Crystal	Symmetry	Theory	Result
Fe4ZnN	C2/c	r2SCAN meta-GGA	local magnetic moment on Zn -0.08 μ_B
Fe2RaCl8	P-1, triclinic	r²SCAN+U+rVV10	maximum spin moment within an atomic sphere 3.90 μ_B